At the r²SCAN level, monoclinic Ag₂CO₃ shows a hole effective mass along a direction 4° from [101] of 0.81 m₀, a b-axis hole effective mass of 0.84 m₀ and a hole band mass in a direction inclined at 26° to [100] of 36 m₀. At the SevenNet-0 (machine-learned potential) level, TaWIr10 [C2/m] shows an average volume per atom of 14.9 Å³ per atom. At the r²SCAN level, SrZrP₂ [No. 160] shows a Drude plasma energy ħΩ_p of 1.45 eV, an RMS Fermi velocity of 3.99 ×10⁵ m/s, a ρλ of 99.5 ×10⁻¹⁶ Ω m², a lowest plasma frequency ωp of 0.87 eV, a highest plasma frequency ωp in any direction of 1.66 eV and a product of bulk resistivity and mean free path (ρ0λ) along the optimal axis of 78.3 ×10⁻¹⁶ Ω m². At the HSE06 level, Al substituting for Pb (site 1 of 2) in Pb2HfSnO6 [R3] (1 in 6) shows a calculated maximum gap around the Fermi energy of 1.207 eV, a calculated occupied-unoccupied gap of 1.089 eV, a net spin magnetisation per cell of 1 μ_B and a largest on-site spin moment of 0.343 μ_B. At the r2SCAN+rVV10 level, As₈Se₉ [No. 166] shows an absorptive part of the interband relative permittivity at 3 eV of 29 and an absorptive part of the interband relative permittivity at 5 eV of 4.6. According to r²SCAN, KZn₄SbO₇ [No. 186] (for T = 600 K) has a percentage ratio of third-order to harmonic forces under classical thermal sampling of 25, a percentage contribution of four-phonon processes to the scattering of heat-carrying phonons of 26 and a percentage contribution of tunneling to thermal conductivity of 24. According to r2SCAN+U, KMn(CO3)F [P-6c2] has an elastic stiffness constant C11 of 79.2 GPa, an elastic stiffness constant C12 of 39.1 GPa, an elastic stiffness constant C13 of 32.3 GPa, an elastic stiffness constant C33 of 105 GPa and an elastic stiffness constant C44 of 16.4 GPa. According to r2SCAN shifted to the HSE06 gap, Ba₃Nb₆Si₄O₂₆ [No. 189] has a zero-frequency electronic refractive index of 2.00, an ion-clamped dielectric constant of 4.02, a refractive index at 589 nm of 2.07, a Δn(λ → ∞) of 0.118, a Δn at 589 nm of 0.142 and an Abbe no. of 22. According to HSE06, a V_Ca⁰ center in CaRh₃Sn₂ [No. 183] (36-site supercell, all Δμ = 0 relative to the elemental phases) (remark: doubtful: it includes the strain energy of another functional's geometry) has an energy of formation of 3.95 eV. At the r²SCAN level, Fe₅Ga₂Si(114) surface [No. 139] shows a specific surface energy of 1.51 J/m². According to r²SCAN, Ba₃Al₂ZrO₈ [No. 164] has an O 2p orbital occupancy per atom of 5.2 and a mean energy of the filled oxygen 2p states measured from the valence band edge of -2.21 eV. At the r2SCAN+SOC level, Y₆Sb₅Se(010) surface [No. 12] (film 12.8 angstroms in thickness) shows a N(E) within ~0.2 eV of EF of 0.295 states/eV per atom.